{"formula": "Ba4Ag2Ga", "sg": "#166", "xc": "r²SCAN", "nearest-neighbour Ba–Ga distance [Å]": 3.42, "nearest-neighbour Ba–Ag distance [Å]": 3.45}
{"formula": "Ca3Cu2Zn4", "sg": "#12", "xc": "r²SCAN", "elastic tensor component C46 [GPa]": -1.3}
{"formula": "AgCu(SO4)2", "sg": "R-3", "xc": "r²SCAN", "DOS effective mass m_d* of the conduction band [m_0]": 5.0, "effective density of states at the conduction band edge at room temperature [per cm³]": 2.8e+20, "energy separation to the next conduction band of the same spin [eV]": 0.06, "separation between E_c↑ and E_c↓ [eV]": 3.65, "valence-band hole effective mass [m_0]": 4.3, "m*_DOS,h [m_0]": 7.3}
{"formula": "Fe2NiZnC", "sg": "#123", "xc": "PET-OMat-S (machine-learned potential)", "second-order elastic constant C44 [GPa]": 61.94, "Poisson's ratio from the Hill-averaged bulk and shear moduli": 0.304, "aggregate compressional wave velocity V_P [km/s]": 6.294, "transverse elastic wave velocity in the polycrystal [km/s]": 3.340, "Debye temperature Θ_D from the average sound velocity [K]": 505.2}
{"formula": "Ba2PtNpO6", "sg": "#12", "xc": "r²SCAN+U", "formation energy [eV/atom]": -2.68}
{"formula": "Y2AuZn", "sg": "#51", "xc": "r²SCAN", "lattice parameter a [Å]": 5.040, "lattice parameter b [Å]": 3.587, "unit cell dimension c [Å]": 10.10, "crystal density [g cm⁻³]": 8.005, "⟨d_NN⟩ [Å]": 3.053, "mean Au–neighbor distance (8 nearest neighbors) [Å]": 3.092}
{"formula": "Zr4Mo3", "sg": "#191", "xc": "r²SCAN", "spectral reflectance R(λ) at 450 nm [%]": 63, "spectral reflectance R(λ) at 550 nm [%]": 64, "spectral reflectance R(λ) at 633 nm [%]": 66, "spectral reflectance R(λ) at 650 nm [%]": 66}
{"formula": "NaAg2In5", "sg": "Immm", "xc": "r²SCAN, with independent particles", "film k at 365 nm": 3.16, "refractive index n of the film at 365 nm": 1.07}
{"formula": "RbTcHCl6", "sg": "#1", "xc": "r²SCAN+rVV10", "average net Bader charge per Rb atom [e]": 0.89, "average net Bader charge per Tc atom [e]": 1.71, "average net Bader charge per H atom [e]": 0.42, "average net Bader charge per Cl atom [e]": -0.50}
{"formula": "Y2MgZr3N6", "sg": "#12", "xc": "r²SCAN", "formation energy [eV/atom]": -1.83}
{"formula": "alpha-Bi2O3", "sg": "P21/c", "xc": "HSE", "calculated electronic band gap [eV]": 3.56, "measured": "band gap 2.8 eV (approximate)"}
{"formula": "CaLa2TiO6", "sg": "#148", "case": "on the lattice of CaLa2ZrO6", "xc": "AM05", "calculated electronic band gap [eV]": 3.05}